Computed values

Calculations on NaPtIO6 (space group P-31c, #163) with r²SCAN yield a hole eff. mass (ab plane) of 4.5 m_0 and a hole effective mass along the c axis of 7.1 m_0.
With r²SCAN, we obtain for La3Pd9PtB2 (space group P-3m1) an interband contribution to ε2 at 0.5 eV of 53, an interband contribution to ε2 at 0.75 eV of 46, an interband contribution to ε2 at 1 eV of 31, an interband contribution to ε2 at 1.25 eV of 27, an interband contribution to ε2 at 1.5 eV of 25 and an interband contribution to ε2 at 2 eV of 17.